Computed values

Formula  Symmetry  System  Method  Remark  Result
2H-tungsten disulfide  -  C-on-S substitution complexed with a S vacancy (C_S–V_S)  HSE06 hybrid DFT  -  binding energy Eb for EF at the VBM (isolated defects minus complex) 1.24 eV; binding energy Eb for EF at midgap (isolated defects minus complex) 1.01 eV; binding energy Eb for neutral defects (isolated defects minus complex) 1.24 eV
InGaZnO4 (IGZO)  P2/m  Mg-on-Zn substitution complexed with a W-on-In substitution (Mg_Zn–W_In), compositionally ordered alloy  r2SCAN meta-GGA  -  binding energy Eb for Mg_Zn (q = 0) + W_In (q = +2) → (Mg_Zn-W_In) (q = +2) (isolated defects minus complex) 0.01 eV; binding energy Eb for Mg_Zn (q = 0) + W_In (q = +1) → (Mg_Zn-W_In) (q = +1) (isolated defects minus complex) 0.01 eV
α-aluminum oxide  R-3c  C-on-Al substitution complexed with a Cl-on-O substitution (C_Al–Cl_O)  HSE06 hybrid DFT  a lower state of C_Al–Cl_O(+3) may be missing; C_Al–Cl_O can rearrange into a lower defect  binding energy Eb for C_Al (q = +2) + Cl_O (q = +1) → (C_Al-Cl_O) (q = +3) (isolated defects minus complex) 0.87 eV
monoclinic HfO2  P21/c  C on O's site next to interstitial F  PBE0  C_O–F_i(+5) can rearrange into a lower defect; C_O–F_i(+5) may not be converged; C_O–F_i can rearrange into a lower defect; the host may rearrange around C_O(+6); C_O(+6) may not be converged; F_i can rearrange into a lower defect  binding energy Eb for C_O (q = +6) + F_i (q = -1) → (C_O-F_i) (q = +5) (isolated defects minus complex) 1.51 eV
zinc-blende indium phosphide  -  Si-on-In substitution complexed with a Zn-on-In substitution (Si_In–Zn_In)  HSE06 hybrid DFT  -  binding energy Eb for EF at the VBM (isolated defects minus complex) 0.28 eV; binding energy Eb for EF at midgap (isolated defects minus complex) 0.28 eV; binding energy Eb for EF at the CBM (isolated defects minus complex) 0.28 eV; binding energy Eb for neutral defects (isolated defects minus complex) 1.63 eV
beta-silicon nitride  -  C-on-N substitution complexed with a Si antisite on the N site (C_N–Si_N)  PBE0  -  binding energy Eb for C_N (q = -1) + Si_N (q = +1) → (C_N-Si_N) (q = 0) (isolated defects minus complex) 2.42 eV; binding energy Eb for C_N (q = -1) + Si_N (q = -1) → (C_N-Si_N) (q = -2) (isolated defects minus complex) -0.24 eV
α-quartz silica  P3221  C-on-O substitution complexed with a Hf-on-Si substitution (C_O–Hf_Si)  PBE0  -  binding energy Eb for C_O (q = 0) + Hf_Si (q = 0) → (C_O-Hf_Si) (q = 0) (isolated defects minus complex) -0.50 eV
monoclinic ZrO2  P21/c  C on O's site next to C on O's site  PBE0  a level of C_O–C_O may be missing  binding energy Eb for C_O (q = +1) + C_O (q = +3) → (C_O-C_O) (q = +4) (isolated defects minus complex) 4.72 eV; binding energy Eb for C_O (q = +1) + C_O (q = +1) → (C_O-C_O) (q = +2) (isolated defects minus complex) 5.92 eV; binding energy Eb for C_O (q = -2) + C_O (q = +3) → (C_O-C_O) (q = +1) (isolated defects minus complex) 5.27 eV; binding energy Eb for C_O (q = -2) + C_O (q = +2) → (C_O-C_O) (q = 0) (isolated defects minus complex) 4.73 eV; binding energy Eb for C_O (q = -2) + C_O (q = 0) → (C_O-C_O) (q = -2) (isolated defects minus complex) 2.45 eV; binding energy Eb for C_O (q = -2) + C_O (q = -2) → (C_O-C_O) (q = -4) (isolated defects minus complex) -0.91 eV